ZnIn2Se4 [R3m, #160]
functional: LDA+U
unit cell volume (hexagonal axes): 523.0 Å³
number of atoms in the cell: 21

Sc2YGaN4 [R3m]
functional: r²SCAN
unit cell volume (hexagonal axes): 279.9 Å³
number of formula units Z: 3

Y4Zr2C5N [Cm, #8]
functional: GGA-PBEsol
unit cell volume: 347.2 Å³
number of formula units Z: 2

IrCoGeSi [Pmn21]
functional: r²SCAN+rVV10
unit cell volume: 107.4 Å³
number of atoms in the cell: 8

MnIn7As8S32 [I-4, #82]
functional: r²SCAN+rVV10
unit cell volume: 2408 Å³
number of formula units Z: 2

RuCo3Si8 [R-3m, #166]
functional: GFN1-xTB (tight binding)
unit cell volume (hexagonal axes): 518.2 Å³
number of formula units Z: 3

Hf3O5 [P2_1, #4]
functional: r²SCAN
unit cell volume: 980.0 Å³
number of formula units Z: 10

Ga3SbAs2 [I-4m2, #119]
functional: r²SCAN+rVV10
unit cell volume: 293.6 Å³
number of formula units Z: 2